Calculated properties

crystal; symmetry; method; result
Y2SSe2; C2/m; mBEEF; "cell volume V 566.4 Å³; number of atoms in the cell 20"
WCu2Al; P4/mmm; LDA; cell volume V (4 atoms) 50.38 Å³